First-principles data

formula, symmetry, case, functional, remark, E_bind (positive = bound) for La(Zr)^{1+} + Sc(Hf)^{1+} -> (La(Zr)–Sc(Hf))^{2+} [eV]
ordered Hf0.5Zr0.5O2, Pc, "nearest-neighbor Sc(Hf)–La(Zr) pair, ordered alloy phase", PBE0, the host may rearrange around La_Zr–Sc_Hf(+2); the host may rearrange around La_Zr(+1); the host may rearrange around Sc_Hf(+1), 1.03